Calculated properties

formula & space group & case & method & remark & highest optical phonon frequency at Γ [cm^-1] \\
\hline
KNa$_2$TlBrCl$_3$ & Pm & +3% (001) biaxial strain, out-of-plane dimension fixed & r²SCAN & without LO-TO splitting & 159 \\
Ge3Pb3C2 & Cm & - & GGA-PBEsol & without LO-TO splitting & 616 \\
Hg$_4$STe$_3$ & P3m1 & - & Stillinger-Weber (force field) & without LO-TO splitting & 315 \\
GeSiS3 & P21/c & - & r²SCAN & without LO-TO splitting & 606 \\
Bi$_2$OS$_2$ & P4/nmm & - & vdW-DF-C09 & without LO-TO splitting & 464 \\
Hf$_4$NiCu & P4/mmm & - & SevenNet-0 (machine-learned potential) & without LO-TO splitting & 155 \\
AgSeO3 & No. 11 & under biaxial strain of +1.5% in the (001) plane & r²SCAN & without LO-TO splitting & 828 \\
ZrTi2Pt3Si3 & P3m1 & +2% biaxial strain in the (0001) plane, other dimensions held & r²SCAN & without LO-TO splitting & 323 \\